Computed values

According to r2SCAN meta-GGA, ZnBeSe$_{2}$ in Cm (remark: signs depend on the cell's orientation) has a piezo coefficient d11 of -0.7 pC/N, a piezo coefficient d12 of 0.3 pC/N, a piezo coefficient d13 of 0.5 pC/N, a piezo coefficient d15 of -0.6 pC/N, a piezo coefficient d24 of 2.1 pC/N and a piezo coefficient d26 of 1.4 pC/N.